According to r2SCAN with HSE06 band edges, potassium incorporated on the barium sublattice in Ba3Y2O6 (space group I4/mmm) (4e site at (0, 0, 0.18), most favorable growth conditions for the defect) has a formation energy at the VBM for charge state 0 of 1.05 eV and a formation energy at the VBM for charge state -1 of 1.68 eV.

At the HSE12s level, a neutral missing magnesium atom (site 5 of 5) in Mg15Sc (space group P-6m2) (48-atom simulation cell) shows an electronic density of states near the Fermi level (within about 0.4 eV) of 0.413 states/eV per atom.

According to r2SCAN+rVV10, CsCeSeS (space group P-6m2) has an energy above the ground-state hull of 3 meV per atom, a cohesive energy of 4.80 eV/atom and a mass per unit volume of 4.82 g cm⁻³.

According to DFT-r2SCAN, Na2MnCr2Se6 (space group C2/m) (temperature: 300 K) has a median heat-carrier speed in the least thermally conductive direction of 0.84 km/s and a median relaxation time of heat-carrying phonons along the lowest-κ direction of 5.6 ps.

According to DFT-r2SCAN, Ca4Ag3F12 (space group Im-3) (remark: metallic, and in good metals electrons carry most of the heat) has a B/G of 3.31, a P-wave velocity VP of 5.05 km/s, a transverse wave speed cT of 2.34 km/s, an average sound velocity of 2.64 km/s, a Debye temperature of 311 K and a minimal lattice thermal conductivity (k_min) of 0.85 W/(m K).

At the DFT-r2SCAN level, Zr5GeSb3 (space group P63/mcm) shows a σ_abs/V for a small spherical nanoparticle in water at λ = 400–700 nm of 16 μm²/μm³ and a σ_abs/V for a small spherical nanoparticle in water at λ = 700–1350 nm of 4.3 μm²/μm³.

At the DFT-HSE06 level, Ga2SeTe2(010) surface (space group Cc) (10.5 Å thick film) shows a mean distance to the closest neighbouring atom of 2.465 angstrom, a slab thickness d between the centres of the outermost atoms of 8.151 angstrom and a shortest interatomic distance d_min of 2.231 angstrom.

According to DFT-HSE06, NiCrF5 (space group C2/c) has a calculated energy gap of 4.82 eV.

According to DFT-PBEsol, Ca3Zn3BiAs2H3 (space group R3) (remark: doubtful) has a mean high-frequency relative permittivity of 12.33 and a zero-frequency electronic refractive index (directional average) of 3.512.

At the DFT-r2SCAN level, La6GaSi2 (space group Immm) shows a bulk elastic modulus of 42 GPa.

At the DFT-r2SCAN level, Sc3Ni3Si (space group C2/m) shows a formation energy of -0.58 eV/atom.

According to DFT-r2SCAN, HfZrN (space group P3m1) has a mean atomic volume of 15.9 Å3/atom.

According to DFT-r2SCAN, the (001) surface of MnPt (space group P4/mmm) (ending in half a plane of Mn over Pt) has a sphere-integrated magnetic moment of the topmost manganese atoms of 4.20 Bohr magnetons.

At the r2SCAN+U level, cobalt(II) antimonate (space group P-31m) shows a one-dimensional rms displacement of Co atoms at 298 K of 0.076 angstrom, a one-dimensional rms displacement of Sb atoms at 298 K of 0.059 angstrom and a one-dimensional rms displacement of O atoms at 298 K of 0.074 angstrom.

According to DFT-r2SCAN, YSc4In5 (space group P4/mmm) has a N(EF) of 0.57 per eV per atom.

At the DFT-r2SCAN level, LuBr2Cl (space group C2) shows an Eg (r2SCAN, no SOC) of 4.48 eV.